RbAuBr2Cl2 [#15] (temperature: 300 K) was studied in r²SCAN+rVV10, where its force from third-order IFCs as % of that from second-order IFCs at classical thermal displacements equals 21, its percent of heat-carrying phonon scattering due to four-phonon processes equals 16 and its coherences' conductivity κC as a percentage of total lattice thermal conductivity equals 30. Within r²SCAN, W3NiB3 [#63] is found to have a volume per atom of 10.3 Å3/atom.